Computed values

Cd₂HgSe₃ (I4̄m2) | DFT-r2SCAN | unit cell volume: 350.1 Å³ | number of atoms in the cell: 12
In4Al3GaN8 (Pm) | SevenNet-0 (machine-learned potential) | unit cell volume: 213.8 Å³ | number of formula units Z: 1
Co₃Ni₃GeSi₅ (Pmm2) | DFT-PBEsol | unit cell volume: 136.1 Å³ | number of atoms in the cell: 12
SrHOF (P6₃mc) | WC | unit cell volume (Z = 2): 103.9 Å³ | volume per atom: 12.99 Å³
CaSiSeO₆ (P312) | DFT-HSE06 | unit cell volume (Z = 1): 98.83 Å³
BaMoS₄ (I4₁/a) | DFT-r2SCAN | unit cell volume (24 atoms): 686.8 Å³
Co₃CuAl₂ (P4mm) | DFT-HSE06 (remark: doubtful: the cell isn't fully relaxed) | unit cell volume: 75.83 Å³ | number of formula units Z: 1
hcp Mg (P63/mmc) | DFT-PBE | unit cell volume: 45.77 Å³ | number of atoms in the cell: 2
Li₂CdSiS₂Se₂ (Cc) | DFT-PBEsol | unit cell volume (Z = 4): 700.1 Å³
RuIrO₄ (P2₁/c) | MACE-MPA-0 (machine-learned potential) | unit cell volume (Z = 2): 121.3 Å³
K₂TlIrBr₆ (R3̄) | r2SCAN+rVV10 | unit cell volume (hexagonal axes, Z = 3): 962.4 Å³ | volume per atom: 32.08 Å³
Li₂TeI₆ (P3̄1m) | optB88-vdW | unit cell volume: 328.0 Å³ | number of formula units Z: 1 | volume per atom: 36.44 Å³
SrMgSe2 (R-3m) | DFT-r2SCAN | unit cell volume (hexagonal axes): 304.2 Å³ | number of formula units Z: 3
wolframite-type GaTaO₄ (P2/c) | MACE-MPA-0+D3(BJ) (machine-learned potential) | unit cell volume (Z = 2): 129.6 Å³
Mo₂PtRh (Pmm2) | SevenNet-0 (machine-learned potential) | unit cell volume (Z = 1): 60.84 Å³ | volume per atom: 15.21 Å³
SnPtS₂Se₂ (C2/m) | PET-MAD-S 1.6+D3(BJ) (machine-learned potential) | unit cell volume (12 atoms): 275.2 Å³ | volume per atom: 22.94 Å³
KCdP (P6̄m2) | DFT-r2SCAN | unit cell volume: 84.63 Å³ | number of atoms in the cell: 3
ZnTe (P6₄22) | r2SCAN+rVV10 | unit cell volume: 152.9 Å³ | number of formula units Z: 3
TaNbNi (Fmmm) | DFT-HSE06 | unit cell volume: 370.6 Å³ | number of formula units Z: 8
SrMg3Zn (P4/nmm) | DFT-PBEsol | unit cell volume (Z = 2): 253.3 Å³ | volume per atom: 25.33 Å³
AgLi₃H₈N₄ (I4̄) | PET-MAD-S 1.6 (machine-learned potential) | unit cell volume (Z = 2): 277.7 Å³ | volume per atom: 8.679 Å³
Ca₃AlAs₃ (Pnma) | DFT-r2SCAN | unit cell volume: 688.2 Å³ | number of atoms in the cell: 28
MoOCl4 (I4) | r2SCAN+rVV10 | unit cell volume: 275.6 Å³ | number of formula units Z: 2
CsY₂TlSe₄ (P6̄m2) | DFT-HSE06 | unit cell volume: 246.5 Å³ | number of formula units Z: 1
Na₅C₈S₂ (Imm2) | DFT-r2SCAN | unit cell volume: 478.8 Å³ | number of formula units Z: 2
Rb₂SrO₂ (P3̄m1) | SevenNet-l3i5 (machine-learned potential) | unit cell volume: 134.7 Å³ | number of atoms in the cell: 5 | volume per atom: 26.93 Å³
Bi3Te4 (Cmmm) | DFT-r2SCAN | unit cell volume (Z = 2): 511.7 Å³
YSe (P6̄m2) | DFT-r2SCAN | unit cell volume: 49.20 Å³ | number of formula units Z: 1 | volume per atom: 24.60 Å³
SrMoO₄ (I4₁/amd) | r2SCAN+rVV10 | unit cell volume (24 atoms): 398.4 Å³
Sr-åkermanite (Sr2MgSi2O7) (P-421m) | PBE0 | unit cell volume: 332.6 Å³ | number of atoms in the cell: 24
ScCoSi2 (Cmcm) | r2SCAN+rVV10 | unit cell volume (16 atoms): 234.6 Å³ | volume per atom: 14.66 Å³
Zr₃VC₄ (Pm3̄m) | PET-OMat-S (machine-learned potential) | unit cell volume: 96.99 Å³ | number of formula units Z: 1 | volume per atom: 12.12 Å³